Computed values

BaMn2O(PO4)2 (C2), at 300 K by r2SCAN+U => median free path (heat carriers) 14 nm, median speed (heat carriers) 2.5 km/s, median lifetime (heat carriers) 5.8 ps
Li8SnO6 (#148), 300 K by DFT (r2SCAN) => median free path (heat carriers) 29 nm, median speed (heat carriers) 4.5 km/s, median lifetime (heat carriers) 5.6 ps
CuMoO4-III, 300 K by DFT (r2SCAN) => median free path (heat carriers) 28 nm, median speed (heat carriers) 3.1 km/s, median lifetime (heat carriers) 8.6 ps
Cs3Sr2USe6 (#12), 600 K by r2SCAN+rVV10 => median free path (heat carriers) 11 nm, median speed (heat carriers) 1.6 km/s, median lifetime (heat carriers) 6.2 ps
BaFe2O4 (#36), 600 K by r2SCAN+U => median free path (heat carriers) 18 nm, median speed (heat carriers) 2.5 km/s, median lifetime (heat carriers) 6.2 ps
CdI2-type MnI2, 300 K by r2SCAN+U+rVV10 => median free path (heat carriers) 12 nm, median speed (heat carriers) 1.6 km/s, median lifetime (heat carriers) 6.2 ps
MnZr2TaO8 (#12), 600 K by r2SCAN+U => median free path (heat carriers) 5.7 nm, median speed (heat carriers) 3.2 km/s, median lifetime (heat carriers) 1.8 ps
Ruddlesden-Popper Sr3Fe2O6, 600 K by r2SCAN+U => median free path (heat carriers) 8.7 nm, median speed (heat carriers) 3.3 km/s, median lifetime (heat carriers) 2.5 ps
NbS2Cl2 (#12), 600 K by r2SCAN+rVV10 => median free path (heat carriers) 23 nm, median speed (heat carriers) 3.0 km/s, median lifetime (heat carriers) 7.0 ps
FeCr2SeS3 (#8), 600 K by DFT (r2SCAN) => median free path (heat carriers) 12 nm, median speed (heat carriers) 3.0 km/s, median lifetime (heat carriers) 3.3 ps
Sr3Te2Se (#71), 300 K by r2SCAN+rVV10 => median free path (heat carriers) 31 nm, median speed (heat carriers) 1.9 km/s, median lifetime (heat carriers) 15 ps
Sr4FePtO8 (#65), 300 K by r2SCAN+U => median free path (heat carriers) 21 nm, median speed (heat carriers) 3.0 km/s, median lifetime (heat carriers) 7.3 ps
La2O3 (#167), 300 K by DFT (r2SCAN) => median free path (heat carriers) 49 nm, median speed (heat carriers) 2.4 km/s, median lifetime (heat carriers) 16 ps
AgNiPd2O6 (#12), 600 K by r2SCAN+U => median free path (heat carriers) 4.6 nm, median speed (heat carriers) 3.1 km/s, median lifetime (heat carriers) 1.4 ps
NaGdGeO4 (Pnma), at 600 K by DFT (r2SCAN) => median free path (heat carriers) 13 nm, median speed (heat carriers) 2.5 km/s, median lifetime (heat carriers) 5.0 ps
ZnBeTe2 (P-4m2), at 600 K by r2SCAN+rVV10 => median free path (heat carriers) 52 nm, median speed (heat carriers) 2.1 km/s, median lifetime (heat carriers) 20 ps